Calculated properties

Crystal, Symmetry, Case, Theory, Result
Ac2AgIn3, Cm, -, DFT-r2SCAN, mean atomic volume 29.6 Å^3/atom
ordered Cd0.125Zn0.875O, P3m1, -, r2SCAN-L, calculated smallest valence-to-conduction band gap at the same k-point 0.395 eV
SbAsSe3, P2_1/m, mobile holes (h⁺), HSE06 + spin-orbit coupling, thermopower at 600 K for a doping level of 1e+18 cm⁻³ 388 μV K⁻¹; thermopower at 600 K for a doping level of 1e+19 cm⁻³ 464 μV K⁻¹; thermopower at 600 K for a doping level of 1e+20 cm⁻³ 273 μV K⁻¹; thermopower at 600 K for a doping level of 1e+21 cm⁻³ 94 μV K⁻¹
(110) Mn3ZnC surface, Pm-3m, "terminated by 2 Mn, with MnZnC beneath", DFT-r2SCAN, WF 3.92 eV
VFeRuGa, F-43m, -, DFT-r2SCAN, electron occupation of the 4s subshell per gallium atom 1.1; occupied Ga 4s band centre relative to EF -8.02 eV; electron occupation of the 4p subshell per gallium atom 2.5; occupied Ga 4p band centre relative to EF -4.08 eV
Ni5Cu2Al, I4/mmm, -, DFT-r2SCAN, logarithmic derivative of the magnetic moment with respect to volume 1.87; incompressibility K 195 GPa
Mg2Pt3Ga, R-3m, -, DFT-r2SCAN, EFG Vzz (Mg) -0.73 ×10²¹ V/m²; Mg-site field-gradient asymmetry parameter 0.00; magnitude of CQ(Mg) 3.54 MHz; maximum magnesium nuclear quadrupole resonance (NQR) frequency 1.06 MHz; EFG Vzz (Ga) -11.2 ×10²¹ V/m²; Ga-site field-gradient asymmetry parameter 0.00
NbNiPt, C2/c, "biaxial ε∥ = +1.5%, (001) plane", DFT-r2SCAN, lowest optical-branch frequency at the BZ center (negative for an imaginary mode) 86.71 cm^-1
RbK2CeCl6, P2_1/c, -, r2SCAN+U, mean Bader effective charge QB of Rb 0.87 e; mean Bader effective charge QB of K 0.88 e; mean Bader effective charge QB of Ce 2.10 e; mean Bader effective charge QB of Cl -0.79 e
HfRu3B, Pm-3m, -, DFT-r2SCAN, ratio of absorption cross-section to particle volume for a small sphere suspended in water at wavelengths of 400 to 700 nm 5.1 μm²/μm³; ratio of absorption cross-section to particle volume for a small sphere suspended in water at wavelengths of 700 to 1350 nm 6.5 μm²/μm³
ErCuW2O8, P-1, -, DFT-r2SCAN, frequency of the strongest IR mode 794 cm^-1; integrated IR intensity (strongest peak) 2794 km/mol; sum of infrared (IR) band intensities 11016 km/mol; wavenumber of the highest-lying longitudinal polar phonon 915 cm^-1
Ba3AlF9, Pnma, native F interstitial, DFT-HSE06, donor level (0/+1) above Ev 0.53 eV; donor level (0/+1) below Ec 8.42 eV; acceptor level (-1/0) above Ev 2.14 eV; acceptor level (-1/0) below Ec 6.81 eV